Ag2MnSO6 (R3) by DFT-PBEsol => E$_{form}$ -0.93 eV atom⁻¹
RhSbSe (P2$_1$3), Se monovacancy by r²SCAN with HSE06 band edges => transition level ε(+2/+1) measured from the VBM 0.34 eV, transition level ε(+2/+1) measured down from the CBM 0.85 eV, transition level ε(+1/0) measured from the VBM 0.40 eV, transition level ε(+1/0) measured down from the CBM 0.79 eV